Calculated properties

According to r2SCAN meta-GGA, Ca3Y5Se8 (R-3m) has a unit cell volume (hexagonal axes, 48 atoms) of 1175 Å³. According to GGA-PBE, tetragonal Zn4Au2PtPd (P4/mmm, No. 123) has a unit cell volume (8 atoms) of 122.3 Å³ and a volume per atom of 15.29 Å³. According to r²SCAN+rVV10, C16H11BrI2Te (P-1) has a unit cell volume of 846.9 Å³ and a number of atoms in the cell of 62. According to HSE06 hybrid DFT, AgZnGaS3 (Cm) has a unit cell volume of 254.1 Å³, a number of formula units Z of 2 and a volume per atom of 21.17 Å³. At the r2SCAN meta-GGA level, LiNi3Ga2O8 (R-3m) shows a unit cell volume (hexagonal axes, Z = 3) of 396.9 Å³. At the r2SCAN meta-GGA level, tetragonal AgRbC2 (P42/mmc, No. 131) shows a unit cell volume (Z = 2) of 215.4 Å³. According to r²SCAN+rVV10, tetragonal SnRbTe2 (I-42m, No. 121) has a unit cell volume (16 atoms) of 596.8 Å³. At the r2SCAN meta-GGA level, palmierite-type Sr3P2O8 shows a unit cell volume (hexagonal axes, 39 atoms) of 498.4 Å³. At the SevenNet-l3i5 (machine-learned potential) level, Al3N2As (P3m1) (remark: doubtful: it relaxed to a cell whose proportions differ from the given one's by over 8%) shows a unit cell volume of 159.1 Å³ and a number of formula units Z of 2. At the GGA-PBEsol level, Cs4TeHI (I4mm) shows a unit cell volume (Z = 2) of 632.1 Å³. At the r2SCAN meta-GGA level, DyAuAl (Pnma) shows a unit cell volume (12 atoms) of 246.8 Å³ and a volume per atom of 20.57 Å³. At the r2SCAN meta-GGA level, orthorhombic ordered Ta2.5Nb1.5Pt (Amm2, No. 38) shows a unit cell volume of 348.4 Å³, a number of atoms in the cell of 20 and a volume per atom of 17.42 Å³. According to r²SCAN+U, tetragonal CoAsO4 (I41md, No. 109) has a unit cell volume of 214.6 Å³ and a number of atoms in the cell of 24. At the GGA-PBEsol level, cubic InIrTiCa (F-43m, No. 216) shows a unit cell volume of 284.9 Å³ and a number of formula units Z of 4. According to r2SCAN meta-GGA, LaGa3Te4 (I422) has a unit cell volume (Z = 2) of 452.6 Å³. At the r²SCAN+rVV10 level, rhombohedral GaHgSbTe (R3m, No. 160) shows a unit cell volume (hexagonal axes) of 376.1 Å³, a number of atoms in the cell of 12 and a volume per atom of 31.34 Å³. At the r²SCAN+rVV10 level, triclinic C18H17ClN2O2 (P-1, No. 2) shows a unit cell volume of 743.2 Å³ and a number of formula units Z of 2. According to PET-MAD-S 1.6 (machine-learned potential), orthorhombic PdSeS (Pca21, No. 29) has a unit cell volume of 254.5 Å³ and a number of formula units Z of 4. According to HSE06 hybrid DFT, hexagonal In3Co2Ti3 (P-62m, No. 189) has a unit cell volume (Z = 1) of 129.9 Å³ and a volume per atom of 16.24 Å³. At the r²SCAN+U, at 300 K with vibrations level, Al2MnO4 spinel (Fd-3m, No. 227) shows a unit cell volume of 559.4 Å³ and a number of formula units Z of 8. At the r2SCAN meta-GGA level, tetragonal NiYC (I41md, No. 109) shows a unit cell volume (12 atoms) of 160.1 Å³. At the GFN1-xTB (tight binding) level, cubic CuZr2Se4 (Fd-3m, No. 227) shows a unit cell volume (56 atoms) of 1306 Å³ and a volume per atom of 23.33 Å³. At the DFT-LDA level, Ge2ZnO3 (P4mm) shows a unit cell volume of 161.7 Å³, a number of atoms in the cell of 12 and a volume per atom of 13.47 Å³. At the rev-vdW-DF2 level, orthorhombic AlBN2 (Pmm2, No. 25) shows a unit cell volume (16 atoms) of 188.4 Å³. At the SevenNet-l3i5 (machine-learned potential) level, Cs2PtCl6 (Fm-3m) shows a unit cell volume (Z = 4) of 1174 Å³ and a volume per atom of 32.62 Å³. According to HSE03, cubic Ir2AlHf (Fm-3m, No. 225) has a unit cell volume (Z = 4) of 249.8 Å³. At the HSE06+D3 level, monoclinic Ga4Te2SeS (Pm, No. 6) shows a unit cell volume of 218.8 Å³ and a number of formula units Z of 1. At the GGA-PBEsol level, Pb2Mg2S3Se (Pmm2) shows a unit cell volume of 232.7 Å³, a number of formula units Z of 1 and a volume per atom of 29.09 Å³. According to SevenNet-0 (machine-learned potential), LiCrO2 (C2/m) has a unit cell volume of 73.88 Å³, a number of formula units Z of 2 and a volume per atom of 9.235 Å³. At the GGA-PBEsol level, V2TaNbC4 (P2/m) shows a unit cell volume (8 atoms) of 79.18 Å³. According to revPBE, Cu2HgSnS4 (I-4) has a unit cell volume (Z = 2) of 362.6 Å³. At the AM05 level, Al2BiAsTe4 (P2/m) shows a unit cell volume (Z = 1) of 211.4 Å³.